HoTa3WC5 [P6_3mc, no. 186] by PBE -> unit cell volume 234.2 Å³, number of formula units Z 2
Ga2Ge2TeS [P2/m] by LDA -> unit cell volume 290.1 Å³, number of formula units Z 2
ordered W0.5Mo0.5 [Cmmm, no. 65] by PW91 -> volume of the conventional unit cell 63.84 Å³, number of atoms in the cell 4
NaCl-type sodium bromide by PBEsol+D3 -> volume of the conventional unit cell 202.9 Å³, number of atoms in the cell 8
ordered ZrTe1.5Se0.5 [Cm, no. 8] by HSE06 -> unit cell volume (12 atoms) 302.5 Å³, volume per atom 25.21 Å³
ordered Zr0.5Hf0.5N [P4/mmm, no. 123] by PBE -> cell volume V 47.24 Å³, number of atoms in the cell 4
ScZrRuIr [F-43m, no. 216] by HSE06 -> volume of the unit cell 269.9 Å³, number of atoms in the cell 16, volume per atom 16.87 Å³
BeO (beryllia) [F-43m, no. 216] by PET-OMAD-S (machine-learned potential) -> conventional cell volume (8 atoms) 54.99 Å³
V2Cu3Pd3 [Fmmm, no. 69] by PBEsol -> unit cell volume 425.8 Å³, number of formula units Z 4
CoPt3 [R-3m, no. 166] by PBEsol -> volume of the conventional unit cell (hexagonal axes) 169.4 Å³, number of formula units Z 3
Li3Sr3P2Sb [P-62m, no. 189] by vdW-DF2 -> unit cell volume 229.9 Å³, number of formula units Z 1
Sr2MnCrO6 [Cmc21] by r2SCAN+U -> conventional cell volume (40 atoms) 471.2 Å³